When a Mg-on-Cu substitution (Mg_{Cu}) in CuSbS3 in R-3 is calculated with HSE, the (+/0) donor level above the valence band is 0.87 eV and the (+/0) donor level below the conduction band is 0.00 eV.

When InAsO3 in Pnma is calculated with r²SCAN, the incompressibility is 124 GPa.

When ordered Hf0.5Zr0.5O2 in P21 is calculated with r²SCAN, the hole effective mass at 2 degrees from the direction perpendicular to the ab plane is 1.2 mₑ, the hole effective mass along the b axis is 2.7 mₑ and the effective hole mass along a direction 2° from the a axis is 7.6 mₑ.

When Sm2Co3Ga9 in Cmcm is calculated with r²SCAN, the stiffness matrix element C11 is 227 GPa, the stiffness matrix element C12 is 92.5 GPa, the stiffness matrix element C13 is 56.1 GPa, the stiffness matrix element C22 is 226 GPa, the stiffness matrix element C23 is 65.6 GPa and the stiffness matrix element C33 is 195 GPa.

We ran r2SCAN+rVV10 on CaEu2AsBr3 in P4/mmm and found that its L* (CIELAB colour) is 51, its CIELAB a* (+ red, − green) is -1, its yellowness (b*) is 2 and its C*ab is 2.

We ran r²SCAN on CaHf15Si16 in Cm and found that its heat of formation is -0.8 eV atom⁻¹.

When KCuSc2Se4 in Cmcm is calculated with r²SCAN, the net magnetization is 0.0 μB/atom.

We ran SevenNet-l3i5+D3(BJ) (machine-learned potential) on a Si-on-As substitution (Si_{As}) in Ga7AlP6As2 in Cmm2 (1 in every 4 substituted) and found that its substitution energy is 1.1 eV.

When Cs2ZrBi2 in Ibam is calculated with r2SCAN+rVV10, the electron effective mass along [001] is 1.6 mₑ, the me*[100] is 2.8 mₑ and the me* along b is 24 mₑ.

When Ruddlesden-Popper Rb3Cd2Cl7 is calculated with r2SCAN and r2SCAN+rVV10, the highest LO frequency of the IR-active modes is 291 cm-1.

In the lab, CuSe (P63/mmc) shows a formation enthalpy of -0.205 eV/atom (298 K). We ran BEEF-vdW on klockmannite CuSe in P63/mmc and found that its heat of formation is -0.1 eV atom⁻¹.

We ran r²SCAN on YPaO4 in I41/amd and found that its net magnetization is 0.0 μB/atom.

When electron carriers in trigonal ErH3 is calculated with r2SCAN + SOC (remark: The undoped crystal's own electrons and holes change the coefficient by 10 μV/K or more up to 10¹⁹ per cm³ at 300 K, up to 10²⁰ at 600 K and up to 10²⁰ at 900 K, and the second set's often at heavier doping and lower temperature too. Those values, of which some even have their sign reversed, hang on the gap, and on giving electrons and holes the same relaxation time. r2SCAN can close a real gap. In the DFT code and without spin-orbit coupling, HSE06 gives these bands a gap of 0.15 eV), the largest ratio of power factor to scattering time at 300 K is 2.0 ×10¹⁰ W/(m K² s), the largest ratio of power factor to scattering time at 600 K is 6.3 ×10¹⁰ W/(m K² s) and the largest ratio of power factor to scattering time at 900 K is 12 ×10¹⁰ W/(m K² s).

When interstitial O in AgZnPO4 in P21/c is calculated with HSE, the (+/0) donor level above the valence band is 0.72 eV, the (+/0) donor level below the conduction band is 2.87 eV, the (0/-) acceptor level above the valence band is 1.76 eV, the (0/-) acceptor level below the conduction band is 1.83 eV, the (-/2-) double acceptor level above the valence band is 2.88 eV and the (-/2-) double acceptor level below the conduction band is 0.71 eV.

We ran r²SCAN on Co4Ni4PtAl in Cmmm and found that its energy above the convex hull of competing phases is 42 meV per atom.

We ran r²SCAN on Sc6RuPt5 in Cmmm and found that its reflectivity at 450 nm is 30 %, its reflectivity at 550 nm is 46 %, its reflectivity at 633 nm is 58 % and its reflectivity at 650 nm is 59 %.